Computed values

Q: What does r2SCAN + SOC give for cubic MnO<sub>6</sub>Sr<sub>2</sub>Zr [Fm-3m, #225]?
A: The MAE per unit volume is -0.015 MJ/m³ and the magnetic anisotropy energy (MAE) is -0.012 meV per magnetic atom.

Q: What does r2SCAN + SOC give for TiVGeN [P-3m1]?
A: The MAE per unit volume is -0.058 MJ/m³ and the magnetic anisotropy energy (MAE) is -0.018 meV per magnetic atom.

Q: What does r2SCAN + SOC give for rhombohedral Fe<sub>2</sub>LaSi [R-3m, #166]?
A: The MAE per unit volume is 1.66 MJ/m³ and the magnetic anisotropy energy (MAE) is 0.39 meV per magnetic atom.

Q: What does r2SCAN + SOC give for orthorhombic BMnZn [Cmcm, #63]?
A: The MAE per unit volume is 0.38 MJ/m³ and the magnetic anisotropy energy (MAE) is 0.075 meV per magnetic atom.

Task: estimate the r2SCAN + SOC result for monoclinic AlCrSe<sub>3</sub> [P2<sub>1</sub>/m, #11].
Answer: MAE per unit volume 0.020 MJ/m³ and magnetic anisotropy energy (MAE) 0.015 meV per magnetic atom

Q: What does r2SCAN + SOC give for Co2Rh5Ir3 [C2/m]?
A: The MAE per unit volume is 1.22 MJ/m³ and the magnetic anisotropy energy (MAE) is 0.51 meV per magnetic atom.

Q: What does r2SCAN + SOC give for monoclinic CrLi<sub>2</sub>S<sub>6</sub>Ti<sub>2</sub> [C2/m, #12]?
A: The MAE per unit volume is 0.0099 MJ/m³ and the magnetic anisotropy energy (MAE) is 0.012 meV per magnetic atom.

Task: estimate the r2SCAN + SOC result for MoCo5 [P-62m].
Answer: MAE per unit volume 1.73 MJ/m³, magnetic anisotropy energy (MAE) 0.15 meV per magnetic atom, anisotropy field 3.8 T, hardness parameter κ 1.30, BH_max limit 256 kJ/m³ and spin magnetization 1.14 T

Q: What does r2SCAN + SOC give for Ti2Co4GaGe [R-3m]?
A: The MAE per unit volume is -0.0052 MJ/m³, the magnetic anisotropy energy (MAE) is -0.0008 meV per magnetic atom and the spin magnetization is 0.36 T.

Task: estimate the r2SCAN + SOC result for monoclinic MnO<sub>4</sub>V [Pc, #7].
Answer: MAE per unit volume 0.55 MJ/m³, magnetic anisotropy energy (MAE) 0.21 meV per magnetic atom, anisotropy field 1.8 T, hardness parameter κ 1.08, BH_max limit 118 kJ/m³ and spin magnetization 0.77 T

Task: estimate the r2SCAN + SOC result for cubic Cr<sub>3</sub>Rh [Pm-3n, #223].
Answer: MAE per unit volume -2.48 MJ/m³ and magnetic anisotropy energy (MAE) -0.28 meV per magnetic atom

Task: estimate the r2SCAN + SOC result for Sc2MnGeSi [C2/m].
Answer: MAE per unit volume 0.089 MJ/m³ and magnetic anisotropy energy (MAE) 0.048 meV per magnetic atom

Q: What does r2SCAN + SOC give for tetragonal Fe<sub>2</sub>PtTi [P4/mmm, #123]?
A: The MAE per unit volume is -2.92 MJ/m³, the magnetic anisotropy energy (MAE) is -0.49 meV per magnetic atom and the spin magnetization is 0.83 T.

Task: estimate the r2SCAN + SOC result for orthorhombic Fe<sub>3</sub>MoV<sub>4</sub> [Pmmm, #47].
Answer: MAE per unit volume 0.17 MJ/m³, magnetic anisotropy energy (MAE) 0.016 meV per magnetic atom, anisotropy field 1.7 T, hardness parameter κ 1.78, BH_max limit 14 kJ/m³ and spin magnetization 0.26 T

Q: What does r2SCAN + SOC give for Y2Ni15Cu2 [R-3m]?
A: The MAE per unit volume is 0.87 MJ/m³, the magnetic anisotropy energy (MAE) is 0.084 meV per magnetic atom, the anisotropy field is 6.2 T, the hardness parameter κ is 2.99, the BH_max limit is 24 kJ/m³ and the spin magnetization is 0.35 T.

Q: What does r2SCAN + SOC give for tetragonal CrLaP<sub>2</sub>Ru [I-4m2, #119]?
A: The MAE per unit volume is 1.05 MJ/m³ and the magnetic anisotropy energy (MAE) is 0.58 meV per magnetic atom.

Task: estimate the r2SCAN + SOC result for orthorhombic As<sub>2</sub>Fr<sub>2</sub>V [Ibam, #72].
Answer: MAE per unit volume 0.28 MJ/m³ and magnetic anisotropy energy (MAE) 0.32 meV per magnetic atom

Q: What does r2SCAN + SOC give for triclinic indium manganite (MnInO<sub>3</sub>) [P-1, #2]?
A: The MAE per unit volume is 1.83 MJ/m³ and the magnetic anisotropy energy (MAE) is 0.66 meV per magnetic atom.

Task: estimate the r2SCAN + SOC result for monoclinic Al<sub>2</sub>CrLi<sub>3</sub>O<sub>6</sub> [C2/m, #12].
Answer: MAE per unit volume 0.084 MJ/m³ and magnetic anisotropy energy (MAE) 0.052 meV per magnetic atom